{"compound": "tetragonal LuCuCoP₂ (lutetium copper cobalt phosphide)", "space_group": "I4̄m2", "method": "PBEsol", "reflectance at 589 nm [%]": 48.12, "extinction coefficient at 589 nm": 2.671, "refractive index at 193 nm": 2.116, "extinction coefficient at 193 nm": 2.076}
{"compound": "tetragonal CsAgCdS₂ (cesium silver cadmium sulfide)", "space_group": "I4̄m2", "method": "mTASK", "reflectance at 589 nm [%]": 13.03, "refractive index at 589 nm": 2.130, "extinction coefficient at 589 nm": 0.000, "refractive index at 193 nm": 2.514, "extinction coefficient at 193 nm": 0.634}
{"compound": "RuO2", "space_group": "P42/mnm", "system": "+2.25% shear strain between [100] and [001]", "method": "TPSS", "reflectance at 589 nm [%]": 46.97, "refractive index at 589 nm": 0.600, "extinction coefficient at 589 nm": 1.402, "refractive index at 193 nm": 2.228, "extinction coefficient at 193 nm": 1.244}